* La3NiCu [C2/m]: r²SCAN ρ × λ (worst axis) 30.3 ×10⁻¹⁶ Ω m², spin polarization of the current 11 %
* Ge1 Nd1 Pd2 [Pnma, #62]: r²SCAN ρ × λ (worst axis) 57.0 ×10⁻¹⁶ Ω m²
* Ba2 Mg1 Zn2 [C2/c, #15]: r²SCAN ρ × λ (worst axis) 29.6 ×10⁻¹⁶ Ω m²
* Cu1 La1 Zn11 [C2/m, #12]: r²SCAN ρ × λ (worst axis) 20.4 ×10⁻¹⁶ Ω m²
* C1 La1 Ni1 [P4_2/mmc, #131]: r²SCAN ρ × λ (worst axis) 90.5 ×10⁻¹⁶ Ω m²
* Mn2ZnN [Cmcm]: r²SCAN ρ × λ (worst axis) 25.8 ×10⁻¹⁶ Ω m²
* NbW4Mo5 [P4/mmm]: r²SCAN ρ × λ (worst axis) 10.1 ×10⁻¹⁶ Ω m²
* TaNb6Rh2 [C2/m]: r²SCAN ρ × λ (worst axis) 13.6 ×10⁻¹⁶ Ω m²
* Mo2AsP3 [Cm]: r²SCAN ρ × λ (worst axis) 90.5 ×10⁻¹⁶ Ω m²
* Ga1 Mg3 Rh4 [R-3m, #166]: r²SCAN ρ × λ (worst axis) 9.99 ×10⁻¹⁶ Ω m²
* Al2 Bi1 Ca8 [Immm, #71]: r²SCAN ρ × λ (worst axis) 41.3 ×10⁻¹⁶ Ω m², spin polarization of the current -5 %
* B4 Ni1 Sc1 [I4/mmm, #139]: r²SCAN ρ × λ (worst axis) 23.6 ×10⁻¹⁶ Ω m²
* Ba1 O4 Ru1 Sr1 [I4mm, #107]: r²SCAN ρ × λ (worst axis) 483 ×10⁻¹⁶ Ω m², spin polarization of the current -95 %
* Bi1 Co1 Pt5 [P4/mmm, #123]: r²SCAN ρ × λ (worst axis) 25.1 ×10⁻¹⁶ Ω m²